HSE06 run on CuIr2Nb [P4/mmm, no. 123] finished: computed band gap = 0.00 eV
r²SCAN+U run on CrWO3 [P21/c], at 300 K finished: lattice thermal conductivity = 10 W/(m K), isotopically pure lattice thermal conductivity = 10 W/(m K), lattice thermal conductivity in 100 nm grains = 6.0 W/(m K), lattice thermal diffusivity = 3.6 mm²/s, isochoric heat capacity = 2.83 MJ/(m³ K), heat capacity weighted anharmonic linewidth percent of frequency = 1.4
r2SCAN run on CuSc8Se3 [Pm, no. 6] finished: formation energy = -0.96 eV/atom
HSE06 run on HfGaSbO6 [P42nm, no. 102] finished: computed band gap = 4.33 eV
r2SCAN run on MgAgAu2 [I-4m2] finished: electrons per atom (filled shells, Ag 4d) = 9.9, band centre from the Fermi level (filled shells, Ag 4d) = -5.01 eV, electrons per atom (filled shells, Au 5d) = 9.8, band centre from the Fermi level (filled shells, Au 5d) = -4.72 eV
r²SCAN with spin–orbit coupling run on Hf2NiS4 [Cm, no. 8], holes (remark: The undoped crystal's own electrons and holes change the coefficient by 10 μV/K or more up to 10¹⁸ per cm³ at 300 K, up to 10¹⁹ at 600 K and up to 10²⁰ at 900 K, and the second set's often at heavier doping and lower temperature too. Those values, of which some even have their sign reversed, hang on the gap, and on giving electrons and holes the same relaxation time. r2SCAN usually makes a gap too narrow. HSE06 gives these bands a gap of 0.88 eV) finished: Seebeck coefficient at 300 K (doping 1e+18 per cm³) = 402 μV/K, Seebeck coefficient at 300 K (doping 1e+19 per cm³) = 233 μV/K, Seebeck coefficient at 300 K (doping 1e+20 per cm³) = 88 μV/K, Seebeck coefficient at 300 K (doping 1e+21 per cm³) = 49 μV/K
r²SCAN+rVV10 run on (001) stannite SnZnCu2Se4 surface finished: surface energy = 0.47 J/m2
r2SCAN run on La2Mg2In3 [Cmcm] finished: electrons per atom (filled shells, In 5p) = 2.7, band centre from the Fermi level (filled shells, In 5p) = -1.62 eV
HSE06 with spin–orbit coupling run on Cs2PSe5 [P-1, no. 2], electron carriers finished: Seebeck coefficient at 300 K (doping 1e+18 per cm³) = -564 μV/K, Seebeck coefficient at 300 K (doping 1e+19 per cm³) = -367 μV/K, Seebeck coefficient at 300 K (doping 1e+20 per cm³) = -179 μV/K, Seebeck coefficient at 300 K (doping 1e+21 per cm³) = -32 μV/K
r²SCANh run on Sn15Be16ReAs32 [P-4, no. 81] finished: computed band gap = 0.91 eV
r²SCAN+rVV10 run on C24H32CuN8O4S2 [P-1, no. 2] finished: mean Bader basin volume (N) = 13.7 Å³, mean Bader basin volume (H) = 5.9 Å³, mean Bader basin volume (Cu) = 9.6 Å³, mean Bader basin volume (C) = 9.0 Å³, mean Bader basin volume (O) = 16.3 Å³, mean Bader basin volume (S) = 32.2 Å³
r²SCAN+U run on Mn2Fe3VP6O24 [R3, no. 146] finished: volume = 12.2 Å³/atom